{"formula": "RbSrNbS4", "sg": "P2_1/m", "xc": "r²SCAN+rVV10 shifted to the HSE06 gap", "refractive index at 589 nm nearly normal to the ab plane": 2.28, "index of refraction along b at a wavelength of 589 nm": 2.34, "n(589 nm) at 3° from the a axis": 2.37}
{"formula": "Hf2NbCu", "sg": "P4/mmm", "xc": "r²SCAN", "R(450 nm) [%]": 49, "R(550 nm) [%]": 54, "R(633 nm) [%]": 56, "R(650 nm) [%]": 57}
{"formula": "Cr3Ga", "sg": "Fm-3m", "xc": "r²SCAN", "net magnetization [μB per atom]": 0.7}
{"formula": "C14H10Br2Cu2N4", "sg": "P2_1/c", "xc": "r²SCAN+rVV10", "conduction-band effective mass [m_e]": 2.20}
{"formula": "CaCrH5", "sg": "Pnma", "xc": "r²SCAN", "mean Bader atomic volume of calcium [Å^3]": 13.0, "mean Bader atomic volume of chromium [Å^3]": 10.2, "mean Bader atomic volume of hydrogen [Å^3]": 7.8}
{"formula": "Ag2CdSnS4", "sg": "Pmn2_1", "case": "holes", "xc": "r²SCAN+SOC", "remark": "The undoped crystal's own electrons and holes change the coefficient by 10 μV/K or more up to 10¹⁹ per cm³ at 900 K, and the second set's often at heavier doping and lower temperature too. Those values hang on the gap, and on giving electrons and holes the same relaxation time. r2SCAN usually makes a gap too narrow. HSE06 gives these bands a gap of 1.41 eV", "maximum PF/τ at room temperature [×10¹⁰ W/(m K² s)]": 6.3, "maximum PF/τ at 600 K [×10¹⁰ W/(m K² s)]": 23, "maximum PF/τ at 900 K [×10¹⁰ W/(m K² s)]": 37}
{"formula": "Ce3Ni2Ga2", "sg": "Pbcm", "xc": "r²SCAN", "spontaneous magnetization [T]": 0.24, "spin polarization at the Fermi level [%]": 49}
{"formula": "YBi2O4Cl", "sg": "P4/mmm", "case": "at 300 K", "xc": "r²SCAN", "a-axis lattice thermal conductivity of a single 100 nm grain [W/m·K]": 7.8, "κL along b in a single 100 nm grain [W/m·K]": 7.8, "lattice thermal conductivity along the c axis within a single 100 nm grain [W/m·K]": 0.91}
{"formula": "BaAu2GeSe2S2", "sg": "C2", "case": "at 600 K", "xc": "r²SCAN+rVV10", "lattice contribution to the thermal conductivity [W/m·K]": 0.60, "κ_lat without phonon-isotope scattering [W/m·K]": 0.60, "lattice thermal conductivity κL for 100 nm grains [W/m·K]": 0.52, "thermal diffusivity due to phonons [mm²/s]": 0.38, "volumetric heat capacity at constant volume [MJ/(m³ K)]": 1.56, "anharmonic linewidth/frequency (heat-capacity-weighted, %)": 7.2}
{"formula": "Ag2InSnS4", "sg": "Pmn2_1", "xc": "r²SCAN+rVV10", "centroid of the occupied Sn 5s PDOS (EF = 0) [eV]": -7.40, "tin 5p occupation number per atom": 1.8, "sulfur 3p occupation number per atom": 4.7, "centroid of the occupied S 3p PDOS (EF = 0) [eV]": -3.86}
{"formula": "Bi4SnS7", "sg": "P-3m1", "xc": "r²SCAN+rVV10", "basal-plane hole effective mass [m_e]": 1.4, "hole mass parallel to the c-axis [m_e]": 2.9}
{"formula": "Ba2NiIrO6", "sg": "I4/mmm", "xc": "r²SCAN+U", "volumetric mass density [g/cm³]": 7.87, "energy relative to competing phases [meV atom⁻¹]": 19}
{"formula": "Mo4Al3", "sg": "I4/mmm", "xc": "HSE", "electronic density of states near the Fermi level (within about 0.2 eV) [states/eV per atom]": 0.467}
{"formula": "In3Al3P4Sb2", "sg": "P1", "case": "neutral native Sb interstitial, 48-atom cell", "xc": "r²SCAN", "cell spin magnetic moment [Bohr magnetons]": 1, "largest local magnetic moment (spin contribution) [Bohr magnetons]": 0.196}
{"formula": "Ga2SeS2", "sg": "Imm2", "xc": "r²SCAN", "vibrational free energy at 50 K [meV atom⁻¹]": 38, "vibrational free energy at 100 K [meV atom⁻¹]": 34, "vibrational free energy at 200 K [meV atom⁻¹]": 17, "vibrational free energy at 298 K [meV atom⁻¹]": -10, "vibrational free energy at 600 K [meV atom⁻¹]": -135, "vibrational free energy at 1000 K [meV atom⁻¹]": -359}
{"formula": "YCuW2O8", "sg": "P-1", "case": "Mg at the Cu position", "xc": "r²SCAN with HSE06 band edges", "remark": "further charges may be stable", "ZPL (h⁺ capture at q = 0) [eV]": 1.83, "lattice reorganization energy λ (h⁺ capture, initial q = 0) [eV]": 0.76, "avg. phonon energy (h⁺ capture at q = 0) [meV]": 69, "HR factor S, lower limit (h⁺ capture, charge state 0)": 11.1, "classical energy barrier for hole capture by multiphonon emission at charge 0 [eV]": 0.38, "emission peak energy for radiative hole capture in charge state 0 [eV]": 1.07}
{"formula": "LuHAt2", "sg": "P63/mmc", "xc": "r²SCAN+D3(BJ)", "volume per atom [Å3/atom]": 27}
{"formula": "IrSi on CdS(10-10)", "xc": "r²SCAN with HSE06 band edges", "remark": "this method failed a lab check: a barrier's change between two contacts on one III–V crystal; this method failed a lab check: a barrier's change between two nitrides or other such compounds on Si or Ge", "n-SBH [eV]": 0.46, "p-SBH [eV]": 1.70}
{"formula": "Mn2Ge", "sg": "P-62m", "xc": "r²SCAN", "volumetric mass density [g/cm³]": 7.16, "energy relative to competing phases [meV atom⁻¹]": 4, "crystal binding energy relative to isolated atoms [eV per atom]": 3.62, "total density of states (TDOS) at EF [per eV per atom]": 0.44}
{"formula": "Sc2SbTe", "sg": "P6_3/mmc", "xc": "r²SCAN", "net magnetization [μB per atom]": 0.0}
{"formula": "HfFeIrAl", "sg": "F-43m", "case": "at 300 K", "xc": "r²SCAN", "ω at 50% κph accumulation [cm^-1]": 82, "ω at 90% κph accumulation [cm^-1]": 137}
{"formula": "La2PtSn3", "sg": "Cm", "xc": "r²SCAN", "imaginary part of the interband dielectric function at 0.5 eV": 76, "imaginary part of the interband dielectric function at 0.75 eV": 52, "imaginary part of the interband dielectric function at 1 eV": 38, "imaginary part of the interband dielectric function at 1.25 eV": 30, "imaginary part of the interband dielectric function at 1.5 eV": 26, "imaginary part of the interband dielectric function at 2 eV": 23}
{"formula": "Rb3Cd2Cl7", "sg": "I4/mmm", "case": "holes", "xc": "HSE06+SOC", "maximum PF/τ at room temperature [×10¹⁰ W/(m K² s)]": 28, "maximum PF/τ at 600 K [×10¹⁰ W/(m K² s)]": 38, "maximum PF/τ at 900 K [×10¹⁰ W/(m K² s)]": 42}
{"formula": "Sr3InN", "sg": "Pm-3m", "xc": "r²SCAN+rVV10", "unscreened plasma frequency [eV]": 1.97, "rms Fermi velocity ⟨v_F²⟩^(1/2) [×10⁵ m/s]": 2.79, "interconnect figure of merit ρλ [×10⁻¹⁶ Ω m²]": 38.1}